Calculated properties

r2SCAN+rVV10 run on SbSiTe3 (space group R-3) finished: crystal density = 5.46 g/cm³, decomposition energy ΔE_d (compound minus competing phases) = -25 meV atom⁻¹, cohesion energy = 3.16 eV per atom
r2SCAN run on tetragonal CdNaAsO4 (space group I-4) finished: crystal density = 3.965 g/cm³, mean nearest-neighbour distance = 1.849 Å, cell parameter a = 4.926 Å, length of lattice vector c = 9.471 Å, average distance from the Cd site to its 4 nearest neighbors = 2.168 Å
r2SCAN run on zinc-blende MgTe finished: crystal density = 3.71 g/cm³, decomposition energy ΔE_d (compound minus competing phases) = -525 meV atom⁻¹ [experiment: MgTe (wurtzite, P63mc): density 3.85 g/cm³]
r2SCAN run on hexagonal Tc3NaAs2 (space group P6/mmm) finished: crystal density = 7.30 g/cm³, decomposition energy ΔE_d (compound minus competing phases) = 459 meV atom⁻¹, cohesion energy = 4.12 eV per atom, density of states at the Fermi level = 0.63 per eV per atom
r2SCAN+rVV10 run on trigonal TiNiTe2 (space group P3m1) finished: crystal density = 6.35 g/cm³, cohesion energy = 4.45 eV per atom
r2SCAN run on monoclinic CuPr2Si (space group P2_1/m) finished: crystal density = 6.22 g/cm³, decomposition energy ΔE_d (compound minus competing phases) = 32 meV atom⁻¹
r2SCAN+rVV10 run on orpiment (As2S3) finished: crystal density = 3.46 g/cm³, decomposition energy ΔE_d (compound minus competing phases) = -27 meV atom⁻¹, cohesion energy = 3.24 eV per atom [experiment: density 3.43 g/cm³ (orpiment, 298 K); As2S3 (phase not stated): cohesive energy 3.32 eV per atom (heats of formation)]